We ran HSE12 on the (101) surface of Mg4Pd5Cu [P4/mmm] (12.3 Å film) (remark: doubtful: it includes the strain energy of another functional's geometry) and found that its surface energy is 1.52 J/m2.
When the (111) surface of A15 V3Ga [Pm-3n] (ending in half a plane of Ga over 3 V) is calculated with r2SCAN meta-GGA, the surface energy is 2.42 J/m2.
We ran DFT (PBEsol) on the (310) surface plane of cubic ScTi3Zn4 [Im-3m, #229] and found that its surface energy is 2.02 J/m2.
When the (010) surface of SrAu2Sn2 [P21/m] (9.2 Å film) is calculated with MS1 (remark: doubtful: it includes the strain energy of another functional's geometry), the surface energy is 0.70 J/m2.